First-principles data

Se4Ta5 (I4/m) by GGA-PBEsol => cell volume 325.9 Å³, number of formula units Z 2
FePd (P2/m) by r2SCAN meta-GGA => unit-cell volume 247.5 Å³, number of atoms in the cell 18, volume per atom 13.75 Å³